Simulation summary

At the DFT (PBEsol) level, an isolated sheet of LiC12 shows a workfunction of 3.38 eV.
According to DFT (PBEsol), the (10-10) surface of ZnRhF6 (R-3) (4.3 Å film) has a workfunction of 8.52 eV.
At the r2SCAN meta-GGA level, the (100) LaMn2Si2B surface (P4/mmm) (terminated by MnSi2 over LaMnB) shows a workfunction of 4.98 eV.
At the r2SCAN meta-GGA level, the (100) C15 UMn2 surface (terminated by U over 2 Mn) shows a workfunction of 3.24 eV.
According to r2SCAN meta-GGA, the (100) Y6Co2Ga surface (Immm) (terminated by Y over Y and Y2Co2Ga) has a workfunction of 2.94 eV.
According to r2SCAN meta-GGA, the (0001) D019 Fe3Ga surface has a workfunction of 4.80 eV.
According to r2SCAN meta-GGA, the (01-12) NiGaV3Se8 surface (R3m) (terminated by 2 Se over NiSe2) has a workfunction of 5.48 eV.
According to r2SCAN+rVV10, the (10-2) Sb3AsSe6 surface (P21/m) (terminated by Se over Se and SbAsSe3) has a workfunction of 4.84 eV.
According to DFT-LDA, the (111) HoGeSi surface (Cmcm) has a workfunction of 4.04 eV.
According to r2SCAN meta-GGA, the (10-12) TiMoC2 surface (P63/mmc) has a workfunction of 4.46 eV.
According to PBEsol+SOC, a sheet of MnNiS4 (C2/m) (2 layers) has a workfunction of 5.80 eV.
At the DFT-LDA level, the (01-12) PbInO2 surface (R-3m) shows a workfunction of 4.46 eV.